Computed values

| Compound | Symmetry | Method | Result |
|---|---|---|---|
| niobium phosphide | Fm-3m | DFT-PBE | conventional cell volume 130.3 Å³; number of atoms in the cell 8 |
| Sr8RuIr3 intermetallic | Pm-3m | DFT (LDA) | conventional cell volume 343.1 Å³; number of formula units Z 1 |